Simulation summary

r²SCAN gives hexagonal ordered Fe3Al0.5Ga0.5Si2 (P6/mmm, No. 191) a lattice constant a of 4.895 Å, a lattice parameter c of 7.738 Å, a mass per unit volume of 5.626 g/cm³ and an avg. NN distance r$_{NN}$ of 2.401 Å.